Computed values

- intermetallic ZrPdHg₂ (space group P4/mmm): PET-OMat-S (machine-learned potential) volume 20.3 Å³/atom
- intermetallic Zr₄Au₄AlGa₃ (space group P4̄3m), under uniaxial strain of +1% in the [001] direction: PBEsol volume 20.2 Å³/atom
- CdCu4O5 (space group I-4m2): LDA volume 11.7 Å³/atom
- Y4Sn2N (space group I4/mmm): r²SCAN volume 25.1 Å³/atom
- LuScH₂O₂Se₂ (space group Pm): PBEsol volume 14.7 Å³/atom
- intermetallic HfTiW₄ (space group F4̄3m): r²SCAN volume 17.7 Å³/atom
- NbMoS₃Se (space group P3m1): rev-vdW-DF2 volume 19.5 Å³/atom
- Ba8IrPd3 (space group C222): r²SCAN volume 45.3 Å³/atom
- Rb2SrF2I2 (space group I4/mmm): SevenNet-0 (machine-learned potential) volume 34.0 Å³/atom
- Nb₅Si₂ (niobium silicide) (space group P4₂/nmc): r²SCAN volume 16.9 Å³/atom
- Ag₄Ir₆O₁₉ (silver iridium oxide) (space group Imm2): r²SCAN volume 13.9 Å³/atom
- intermetallic Au₃Ga (space group I4/mcm): r²SCAN volume 17.2 Å³/atom
- Fr2AcAgCl6 (space group Fm-3m): r2SCAN+rVV10 volume 34.0 Å³/atom
- intermetallic Sc₂ZrRu₃ (space group P3̄m1): r²SCAN volume 16.6 Å³/atom
- ZnGa₂SeTe₃ (space group P1), ordered P1 structure with 42% unlike-atom pairs: HSE06 volume 29.2 Å³/atom
- Ba₃Sr₂Ge₂N₆ (space group C2/c): HSE06 volume 18.7 Å³/atom